{"compound": "Sc8Ti", "space_group": "I4/mmm", "method": "r2SCAN meta-GGA", "logarithmic volume derivative of the magnetic moment": 0.93, "bulk modulus −V(∂P/∂V) [GPa]": 55.7}